Simulation summary

- Ru6MnTa5 (space group No. 71): r²SCAN energy above hull (E_hull) 20 meV atom⁻¹, cohesive energy per atom 7.14 eV/atom, total density of states (TDOS) at EF 0.73 per eV per atom, band-structure Sommerfeld coefficient γ_band 20.6 mJ/(mol K²), volumetric mass density 14.03 g/cc, DFT+SOC formation energy -0.418 eV/atom